Crystal & Space group & Functional & Remark & Net moment [μB/formula unit] \\
\hline
RbCo2Se2 & I4/mmm & AM05 & other calculations of this phase find no net moment & 1.74 \\